Simulation summary

At the DFT-r2SCAN level, tetragonal Zr₂TiPt (space group P4/mmm, No. 123) shows a Bader volume averaged over Zr sites of 17.6 Å3, a Bader volume averaged over Ti sites of 16.4 Å3 and a Bader volume averaged over Pt sites of 25.9 Å3.
According to r2SCAN+U, rhombohedral Li₃Fe₂(PO₄)₃ (600 K) has a median phonon mean free path for heat conduction of 13 nm, a median speed of heat-carrying phonons of 3.7 km s⁻¹ and a median lifetime of the phonons responsible for heat conduction of 2.5 ps.
According to DFT-r2SCAN, tetragonal Bi₂WO₆ (space group P4₂/mnm, No. 136) (remark: has imaginary modes) has a frequency of the most unstable phonon mode of -179 cm-1 and a highest lattice vibrational frequency of 822 cm-1.
At the r2SCAN+rVV10 level, hexagonal Ti₃AlC₂(0001) on top of hexagonal Ti₃SiC₂(0001) shows a minimum distance across the interface d_min of 2.69 angstrom and a ΔΦ (film relative to the substrate) of -0.781 eV.